formula	space group	system	theory	median free path (heat carriers) [nm]	median speed (heat carriers) [km/s]	median lifetime (heat carriers) [ps]
GeSi7	P-43m	at 600 K	r2SCAN meta-GGA	140	4.0	30
brownmillerite GaO$_5$ScSr$_2$	-	evaluated at temperature T = 300 K	r2SCAN meta-GGA	31	3.0	8.1
KLiThSe3	Cmcm	at 300 K	r2SCAN+rVV10	18	1.8	8.6
In8As7P	F-43m	at 600 K	r2SCAN+rVV10	200	2.3	110
orthorhombic yttrium manganite	-	evaluated at temperature T = 600 K	r2SCAN+U	9.3	3.3	2.6
AsS$_4$Y	P-1	evaluated at temperature T = 300 K	r2SCAN+rVV10	32	2.0	15
CuMg$_2$O$_3$	C2/m	evaluated at temperature T = 600 K	r2SCAN meta-GGA	25	4.5	5.0
Sr3BiRhO6	R-3c	at 600 K	r2SCAN meta-GGA	11	2.5	3.9